Calculated properties

At the HSE06 level, the Zn_Ga–H_i center in beta-Ga2O3 [C2/m] shows a M_tot (q = +1) of 1 μ_B and a M_tot (q = 0) of 0 μ_B.